ZrTa2C3 in No. 164, Cu at infinite dilution
functional: r²SCAN
solution energy of Cu: 2.62 eV
solution enthalpy ΔH_sol of Cu at the solid solubility limit: 2.62 eV
Cu-induced volume change per dopant atom: 8.9 Å3
solution enthalpy difference (at saturation minus from the element): 0.00 eV

Ti6Al2N in No. 139, Cu at infinite dilution
functional: r²SCAN
solution energy of Cu: 0.21 eV
solution enthalpy ΔH_sol of Cu at the solid solubility limit: 0.49 eV
Cu-induced volume change per dopant atom: -2.0 Å3
solution enthalpy difference (at saturation minus from the element): 0.27 eV